Calculations on TiNb<sub>2</sub>Mo<sub>3</sub> (Cmm2) (+1.2% (100) biaxial strain) with PBEsol (remark: without LO-TO splitting) yield a highest zone-center phonon frequency of 245 cm-1.